Computed values

As5 Ga8 Sb3 (I$\bar{4}$m2) by PBEsol => unit cell volume (32 atoms) 794.6 Å³
tungsten diselenide (WSe$_2$) (Pnma) by r²SCAN => unit cell volume 270.7 Å³, number of formula units Z 4, volume per atom 22.56 Å³